Cs2In2Al (Immm)
functional: r2SCAN+rVV10
M_tot: 0.00 μB per formula unit

Mn2PAsS6 (Cm, No. 8)
functional: rev-vdW-DF2
remark: another spin order may be lower
M_tot: 7.94 μB per formula unit

HgGa2SiAs4 (I-4)
functional: r²SCAN
M_tot: 0.00 μB per formula unit

CuRhF6 (P-31c, No. 163)
functional: GGA-PBEsol
M_tot: 2.0 μB per formula unit